First-principles data

Calculations on HCoSe2 (Cmcm) with PET-OMat-S (machine-learned potential) yield a conventional cell volume (16 atoms) of 268.4 Å³.
Calculations on CsAgBr2 (Cmcm) with r2SCAN+rVV10 yield a conventional cell volume of 528.3 Å³ and a number of formula units Z of 4.